Simulation summary

Q: What does HSE06 + SOC give for the GaAs₁₋ₓPₓ (x = 0.0625)/AlₓGa₁₋ₓAs (x = 0.9375) heterojunction on GaAs(001)?
A: The electron barrier from the first layer into the second is 0.087 eV, the hole barrier from the first layer into the second is 0.527 eV, the computed first layer's gap is 1.354 eV and the computed second layer's gap is 1.968 eV.

Task: estimate the HSE06 + SOC result for the InAs/Hg₀.₃₁₂₅Cd₀.₆₈₇₅S₀.₃₇₅Se₀.₆₂₅ heterojunction on InAs(110) (remark: this method failed a lab check: barrier for electrons).
Answer: electron barrier from the first layer into the second -0.049 eV

Task: estimate the HSE06 + SOC result for the AlₓGa₁₋ₓAs (x = 0.125)/InₓGa₁₋ₓP (x = 0.625) heterojunction on In₀.₆₂₅Ga₀.₃₇₅P(001).
Answer: electron barrier from the first layer into the second 0.003 eV, hole barrier from the first layer into the second 0.425 eV, computed first layer's gap 1.287 eV and computed second layer's gap 1.714 eV

Q: What does HSE06 + SOC give for AlAs0.875Sb0.125/In0.125Al0.875As on GaP0.5625Sb0.4375(001)?
A: The electron barrier from the first layer into the second is 0.048 eV, the hole barrier from the first layer into the second is 0.135 eV, the computed first layer's gap is 1.745 eV and the computed second layer's gap is 1.928 eV.

Q: What does HSE06 + SOC give for AlAs/AlAs0.875Sb0.125 on AlAs0.875Sb0.125(001)?
A: The electron barrier from the first layer into the second is 0.0474 eV, the hole barrier from the first layer into the second is -0.201 eV, the computed first layer's gap is 1.90 eV and the computed second layer's gap is 1.74 eV.

Q: What does HSE06 + SOC give for the In₀.₆₂₅Al₀.₂₅Ga₀.₁₂₅P/In₀.₁₈₇₅Al₀.₈₁₂₅As₀.₄₃₇₅P₀.₅₆₂₅ heterojunction on GaAs(110)?
A: The electron barrier from the first layer into the second is -0.190 eV, the hole barrier from the first layer into the second is 0.148 eV, the computed first layer's gap is 2.092 eV and the computed second layer's gap is 2.051 eV.

Q: What does HSE06 + SOC give for GaP0.625Sb0.375/GaAs on GaAs(001)?
A: The electron barrier from the first layer into the second is -0.348 eV, the hole barrier from the first layer into the second is 0.270 eV, the computed first layer's gap is 1.383 eV and the computed second layer's gap is 1.304 eV.

Q: What does HSE06 + SOC give for the InₓGa₁₋ₓAs (x = 0.375)/Al₀.₃₇₅Ga₀.₆₂₅As₀.₅₆₂₅Sb₀.₄₃₇₅ heterojunction on InP(001)?
A: The electron barrier from the first layer into the second is 0.746 eV, the hole barrier from the first layer into the second is -0.132 eV, the computed first layer's gap is 0.602 eV and the computed second layer's gap is 1.216 eV.

Q: What does HSE06 + SOC give for In0.6875Ga0.3125As/Al0.5Ga0.5As0.6875Sb0.3125 on In0.25Ga0.75As(001)?
A: The electron barrier from the first layer into the second is 0.989 eV, the hole barrier from the first layer into the second is 0.0118 eV, the computed first layer's gap is 0.505 eV and the computed second layer's gap is 1.50 eV.

Q: What does HSE06 + SOC give for the CdS₁₋ₓSeₓ (x = 0.5)/InAs heterojunction on CdS₀.₆₂₅Te₀.₃₇₅(110) (remark: this method failed a lab check: barrier for electrons)?
A: The electron barrier from the first layer into the second is -0.294 eV.

Task: estimate the a dielectric-dependent hybrid + SOC result for the Ca₀.₅Pb₀.₅Zr₀.₂₅Ti₀.₇₅O₃/CaSnO₃ heterojunction on NdScO₃(001) (remark: this method failed a lab check: barrier for electrons).
Answer: electron barrier from the first layer into the second 0.312 eV

Q: What does HSE06 + SOC give for the Hg₀.₃₇₅Mg₀.₆₂₅S₀.₈₁₂₅Se₀.₁₈₇₅/CdS₁₋ₓSeₓ (x = 0.25) heterojunction on InP(110)?
A: The electron barrier from the first layer into the second is -0.0828 eV, the hole barrier from the first layer into the second is -0.120 eV, the computed first layer's gap is 2.06 eV and the computed second layer's gap is 1.86 eV.